Calculated properties

G0W0 from r²SCAN (with r²SCAN's spin-orbit coupling added) run on RbMgPSe₄ (I222) finished: calculated spin-orbit-corrected G0W0 minimum direct gap = 3.74 eV, calculated ΔEg (direct minus fundamental, SOC-corrected G0W0) = 0.00 eV
G0W0 from r²SCAN (with r²SCAN's spin-orbit coupling added) run on Na2InAlTe4 (I-42m) finished: calculated spin-orbit-corrected G0W0 minimum direct gap = 2.20 eV, calculated ΔEg (direct minus fundamental, SOC-corrected G0W0) = 0.17 eV
G0W0 from r²SCAN (with r²SCAN's spin-orbit coupling added) run on TlGaO2 (R32) finished: calculated spin-orbit-corrected G0W0 minimum direct gap = 4.01 eV, calculated ΔEg (direct minus fundamental, SOC-corrected G0W0) = 0.12 eV
G0W0 from r²SCAN (with r²SCAN's spin-orbit coupling added) run on RbBr₃ (Pnma) finished: calculated spin-orbit-corrected G0W0 minimum direct gap = 4.51 eV, calculated ΔEg (direct minus fundamental, SOC-corrected G0W0) = 0.06 eV
G0W0 from r²SCAN (with r²SCAN's spin-orbit coupling added) run on antifluorite Na₂Te finished: calculated spin-orbit-corrected G0W0 minimum direct gap = 3.78 eV, calculated ΔEg (direct minus fundamental, SOC-corrected G0W0) = 0.00 eV
G0W0 from r²SCAN (with r²SCAN's spin-orbit coupling added) run on Ba2Ca2As2Te (R-3m) finished: calculated spin-orbit-corrected G0W0 minimum direct gap = 2.74 eV, calculated ΔEg (direct minus fundamental, SOC-corrected G0W0) = 0.25 eV
G0W0 from r²SCAN (with r²SCAN's spin-orbit coupling added) run on AgSbP₂Se₆ (R3) finished: calculated spin-orbit-corrected G0W0 minimum direct gap = 2.13 eV, calculated ΔEg (direct minus fundamental, SOC-corrected G0W0) = 0.13 eV
G0W0 from r²SCAN (with r²SCAN's spin-orbit coupling added) run on Li₂NbS₃ (P-1) finished: calculated spin-orbit-corrected G0W0 minimum direct gap = 1.10 eV, calculated ΔEg (direct minus fundamental, SOC-corrected G0W0) = 0.10 eV
G0W0 from r²SCAN (with r²SCAN's spin-orbit coupling added) run on Pb₂(BO₃)I (P321) finished: calculated spin-orbit-corrected G0W0 minimum direct gap = 4.42 eV, calculated ΔEg (direct minus fundamental, SOC-corrected G0W0) = 0.17 eV
G0W0 from r²SCAN (with r²SCAN's spin-orbit coupling added) run on ZnMoTeO₆ (P2₁2₁2) finished: calculated spin-orbit-corrected G0W0 minimum direct gap = 4.91 eV, calculated ΔEg (direct minus fundamental, SOC-corrected G0W0) = 0.10 eV